DFT results

With r²SCAN, we obtain for Mg3MoO6 (space group R-3) a G of 72 GPa and a modulus of elasticity of 185 GPa.
With r²SCAN, we obtain for InTlGeF6 (space group P3m1, No. 156) a distance between the nearest germanium and fluorine atoms of 1.81 Å, a distance between the nearest indium and fluorine atoms of 2.91 Å and a distance between the nearest thallium and fluorine atoms of 2.94 Å.
With r²SCAN+rVV10, we obtain for PdLiH2F8 (space group P-1, No. 2) a net magnetic moment μ of 0.08 μB per atom.
With PBEsol, we obtain for the (11-20) surface of InCuGa2O4 (space group P-6m2) (7.5 Å film) a γ_surf of 1.17 J/m2.
With r²SCAN+U, we obtain for MnZnAsO6 (space group P-31c, No. 163) a local magnetic moment on Mn of 2.53 μB and a local magnetic moment on O of -0.15 μB.
Calculations on Ga5Sc3 (space group Pnma, No. 62) with r²SCAN yield a ρλ figure of merit along the worst transport axis of 27.2 ×10⁻¹⁶ Ω m².
Calculations on HgBa2S5 (space group Pnma, No. 62) with HSE06 yield a high-frequency dielectric constant of 4.76, a n of 2.18, a birefringence of 0.123, a reflectance R (hν < Eg) of 0.138 and a high-frequency polarizability α∞ of 29.1 Å³ per formula unit.
Calculations on Ga3CoLa6 (space group P21/c, No. 14) with r²SCAN yield a net magnetic moment μ of 0.00 μB per atom.
With r²SCAN+U, we obtain for BiFeSbO6 (space group P312) a plasma energy of 1.94 eV, a √⟨v_F²⟩ of 3.60 ×10⁵ m/s, a ρλ of 51.1 ×10⁻¹⁶ Ω m², a minimum unscreened plasma frequency of 1.80 eV, a maximum plasma frequency of 2.19 eV and a resistivity–mean free path product along the best axis of 41.0 ×10⁻¹⁶ Ω m².
Calculations on PtCaSi(100) surface (space group P21/c, No. 14) (terminated by Ca over Si) with r²SCAN yield a WF of 2.80 eV.
Calculations on the (100) facet of WO3 (tungsten trioxide) (space group P2/c, No. 13) with r²SCAN (remark: perhaps lowered by a distortion) yield a γ_surf of 0.66 J/m2.
Calculations on TaPtGe (space group P21/m) with r²SCAN yield an average DOS within approximately ±0.4 eV of the Fermi level of 0.350 states/eV per atom, a GH of 77.35 GPa, a Young's modulus E in the Hill approximation of 204.9 GPa, a VRH Poisson's ratio of 0.324, a polycrystalline P-wave velocity of 4.404 km/s and an isotropic aggregate VS of 2.245 km/s.
Calculations on AgFeSe2O6(100) surface (space group Pna21, No. 33) (terminated by O over O, Se, O and Ag, from the bulk band edges) with HSE06 yield an E_vac − E_CBM of 6.77 eV.
With PBEsol, we obtain for Al2InP2As (space group I-4m2, No. 119) a bulk modulus B of 75 GPa.
With HSE06, we obtain for PmMo3(BO3)4 (space group R32) (remark: 4f levels left out) a theoretical band gap of 3.93 eV.
With r²SCAN+U, we obtain for Mn2Er2O7 (space group Fd-3m, No. 227) an E_form of -2.95 eV per atom.